Calculated properties

formula & symmetry & case & functional & remark & result \\
\hline
SrCdI₄ & Cmcm, no. 63 & - & r²SCAN & - & net magnetic moment 0.00 μB per atom \\
Ba₃Ga₂Ge₄O₁₄ & P321, no. 150 & - & r²SCAN & - & rms displacement along one axis at 298 K (Ba) 0.083 Å; rms displacement along one axis at 298 K (Ga) 0.075 Å; rms displacement along one axis at 298 K (Ge) 0.065 Å; rms displacement along one axis at 298 K (O) 0.091 Å \\
cubic Fe (110) deposited on zircon GdVO₄ (100) & - & - & r²SCAN+rVV10 & this method failed a lab check: work of separation & work of separation 1.26 J/m² \\
ferric arsenate & P1̄, no. 2 & - & r²SCAN+U shifted to the HSE06 gap & - & refractive index at long wavelengths 1.83; electronic permittivity 3.33; refractive index at 589 nm 1.87; birefringence at long wavelengths 0.038; birefringence at 589 nm 0.045; Abbe number 23 \\
MgCdS2 & P1 & - & r²SCAN shifted to the HSE06 gap & - & refractive index at long wavelengths 2.18; electronic permittivity 4.75; refractive index at 589 nm 2.28; birefringence at long wavelengths 0.072; birefringence at 589 nm 0.087; Abbe number 15 \\
Na₅TiCl₈ & Cmmm, no. 65 & - & r²SCAN+U+rVV10 & - & nearest neighbours (Ti–Cl) 2.44 Å; nearest neighbours (Na–Cl) 2.71 Å \\
Sc5S7 & C2/m & - & phonons alone in r²SCAN, at 300 K & - & mean free path of electrons at 300 K in r2SCAN, with any correction for spin-orbit coupling 6.9 nm; phonon-limited resistivity at 300 K in r2SCAN, with any correction for spin-orbit coupling 82.41 μΩ cm \\
Co₃Ga₂Al & I4/mmm, no. 139 & I4/mmm chemical order, 67% hetero-pairs & MS-B86bl & doubtful: it includes the strain energy of another functional's geometry & formation energy -0.43 eV per atom \\
CdC₄N₂H₄Cl₂ & C2/m, no. 12 & - & r²SCAN+rVV10 and r²SCAN & - & strongest infrared line 1439 cm-1; strongest infrared line's intensity 257 km/mol; total infrared intensity 1154 km/mol; highest polar longitudinal frequency 3193 cm-1 \\
ZrAg₃ & Pm3̄m, no. 221 & - & r²SCAN & - & density of states within about 0.2 eV of the Fermi level 1.338 states/eV per atom; mean Fermi velocity 2.776 10⁵ m/s \\
orthorhombic perovskite NdScO₃ (001) deposited on orthorhombic perovskite YScO₃ (001) & - & - & r²SCAN+rVV10 & - & work of separation 3.38 J/m²; shortest distance across 2.07 Å; interface dipole -0.30 eV \\
Ag₂BAsS₄ & Pmn2₁, no. 31 & - & r²SCAN & - & energy above hull 91 meV/atom; cohesive energy 3.52 eV/atom; density 4.55 g/cm³ \\
HgZn₃Si₂₁P₃ & C2/m, no. 12 & - & r²SCAN+rVV10 & - & theoretical band gap 0.39 eV \\
Y₃CuSnS₇ & P6₃, no. 173 & interchange of one Sn atom and one Y atom, charge: 0 & r²SCAN & - & energy to exchange two nearby atoms 2.46 eV \\
MgAl₂GeN₄ & Pc, no. 7 & - & HSE06 & - & formation energy -1.05 eV per atom \\
barium monoferrite & Cmc2₁, no. 36 & for T = 600 K & r²SCAN+U & - & lattice thermal conductivity within one 100 nm grain (a) 1.2 W/(m K); lattice thermal conductivity within one 100 nm grain (b) 1.1 W/(m K); lattice thermal conductivity within one 100 nm grain (c) 1.2 W/(m K) \\